With DD-RSH-CAM, we obtain for a sulfur vacancy (VS) in monoclinic Ag2B2SeS3 [C2] (site 4c at 0.26 0.22 0.35) a (2+/0) charge transition level above the VBM of 1.23 eV, a (2+/0) charge transition level below the CBM of 1.80 eV, an acceptor ionization energy (0/-) of 2.19 eV, a (0/-) charge transition level below the CBM of 0.85 eV, a (-/2-) charge transition level above the VBM of 2.60 eV and a (-/2-) charge transition level below the CBM of 0.44 eV.

With r2SCAN with HSE06 band edges, we obtain for calcium-site cobalt (CoCa) in tetragonal CaAu2O4 [I41/a] (in equilibrium with the phases into which the crystal would decompose) an energy of formation for net charge +1 with the electron chemical potential at the VBM of 1.79 eV and an energy of formation for net charge 0 with the electron chemical potential at the VBM of 2.86 eV.

Calculations on an oxygen vacancy (Vac_O) in alpha-vanadium(V) oxide (site 4e at 0.25 0.1 0.49) with DD-RSH-CAM (remark: further charges may be stable) yield an average phonon energy for hole capture in charge state +1 of 103 meV.

Calculations on orthorhombic Zr2CuGe4 [Cmcm] with r²SCAN (remark: without LO-TO splitting) yield an ω_max(Γ) of 257 cm⁻¹.

With r²SCAN, we obtain for NaCu2AsSe4 [I-42m] an average volume of sodium atoms by Bader partitioning of 10.1 Å³, an average volume of copper atoms by Bader partitioning of 16.1 Å³, an average volume of arsenic atoms by Bader partitioning of 18.9 Å³ and an average volume of selenium atoms by Bader partitioning of 31.8 Å³.

With SevenNet-l3i5 (machine-learned potential), we obtain for tetragonal Co4Rh [I4/m] (+2% biaxial strain in the (001) plane, other dimensions held) (remark: without LO-TO splitting) an ω_max(Γ) of 237 cm⁻¹.

With r²SCAN, we obtain for tetragonal Ti2MnGa2 [P4/mbm] an unscreened Drude plasma energy of 3.03 eV, a minimum unscreened plasma energy over polarizations of 2.62 eV, a position of the lowest plasmon resonance of 16.73 eV, a solar absorptance α_s (opaque) of 47 %, a visible light transmission (VLT) through a 10 nm film of 26 % and a hyperbolic bandwidth of 0.00 eV.

Calculations on orthorhombic MgCd2S3 [Imm2] with r²SCAN yield an average self-force constant of Mg of 110 N/m, an average self-force constant of Cd of 96 N/m and an average self-force constant of S of 126 N/m.

Calculations on the AlN (0001)–Ca interface with r²SCAN yield an interface energy E_int of 1.22 J m-2.

With r²SCAN, we obtain for hexagonal La2Ge [P-62m] a La 5d partial density of states at the Fermi level per eV per La atom of 0.68, a La 4f partial density of states at the Fermi level per eV per La atom of 0.097, a Ge 4s partial density of states at the Fermi level per eV per Ge atom of 0.021 and a Ge 4p partial density of states at the Fermi level per eV per Ge atom of 0.32.

Calculations on a (001) slab of monoclinic ZrSeS2 [P21/m] with r2SCAN+rVV10 yield a γ_surf of 0.2 J m-2.

Calculations on C13H12Cl2O6Zn [P-1] with r2SCAN+rVV10 yield a DOS effective mass m_d* of the conduction band of 6.1 mₑ, an electron effective density of states (Nc) at 300 K of 3.8e+20 per cm³, an energy separation to the next conduction band of 0.26 eV, a m_h* of 34 mₑ, a hole density-of-states effective mass of 14 mₑ and an effective density of states for holes at T = 300 K of 1.3e+21 per cm³.